First-principles data

[r²SCAN] delta1-MoN, Ni in dilute solid solution (remark: it replaces Mo; with a chemical potential of 0.0 eV for the replaced atom): E_sol relative to the pure solute element = 0.38 eV
[r²SCAN] full-Heusler Co2FeAl, Ag in dilute solid solution (remark: it replaces Co; with a chemical potential of -0.45 eV for the replaced atom): E_sol relative to the pure solute element = 1.02 eV
[r²SCAN] beta-Mn3Al9Si, Ru in dilute solid solution (remark: it replaces Mn; with a chemical potential of -1.02 eV for the replaced atom): E_sol relative to the pure solute element = -2.06 eV
[r²SCAN] Hf2InC MAX phase [P63/mmc], Cu in dilute solid solution (remark: it replaces In; with a chemical potential of -0.94 eV for the replaced atom): E_sol relative to the pure solute element = 0.80 eV
[r²SCAN] L10 FePt, Ru in dilute solid solution (remark: it replaces Fe; with a chemical potential of -0.43 eV for the replaced atom): E_sol relative to the pure solute element = 0.42 eV
[r²SCAN] HfMnSb2 [P-3m1], Si in dilute solid solution (remark: it replaces Sb; with a chemical potential of -0.52 eV for the replaced atom): E_sol relative to the pure solute element = 0.16 eV
[r²SCAN] W5Si3 [I4/mcm], dilute Fe solute (remark: it replaces Si; with a chemical potential of -0.47 eV for the replaced atom): E_sol relative to the pure solute element = -0.08 eV
[r²SCAN] γ-Cu9Ga4, Al in dilute solid solution (remark: it replaces Cu; with a chemical potential of -0.11 eV for the replaced atom): E_sol relative to the pure solute element = -0.64 eV
[r²SCAN] ScPdGe [P-62m], As in dilute solid solution (remark: it replaces Ge; with a chemical potential of -1.11 eV for the replaced atom): E_sol relative to the pure solute element = -1.87 eV
[r²SCAN] Y5Ru2 [C2/c], dilute Ca solute (remark: it replaces Y; with a chemical potential of -0.26 eV for the replaced atom): E_sol relative to the pure solute element = 0.30 eV
[r²SCAN] eta2-CuAl, Ti in dilute solid solution (remark: it replaces Al; with a chemical potential of -0.26 eV for the replaced atom): E_sol relative to the pure solute element = 0.39 eV
[r²SCAN] RuIr3O8 [Immm], dilute Fe solute (remark: it replaces Ru; with a chemical potential of -1.47 eV for the replaced atom): E_sol relative to the pure solute element = -1.91 eV